Computed values

AMSET (r²SCAN's bands fitted to HSE06's, with spin-orbit coupling) predicts that TeO₂ (P2₁/c) (temperature: 300, bands: hse06, carriers: holes, doping: 19) has a hole mobility at 300 K (AMSET) of 13 cm²/(V s), a hole mobility μh at 300 K along the second-highest-mobility axis (AMSET) of 14 cm²/(V s), a POP share of the total hole scattering rate at 300 K (pure crystal) of 96 %, an inverse hole lifetime due to polar phonons in the impurity-free crystal at 300 K of 115.2 per ps, an AMSET carrier mobility at a p-type doping level of 10¹⁹ cm⁻³ and T = 300 K of 15 cm²/(V s) and an electrical conductivity σ computed with AMSET for 10¹⁹ cm⁻³ hole doping at 300 K of 24 S/cm.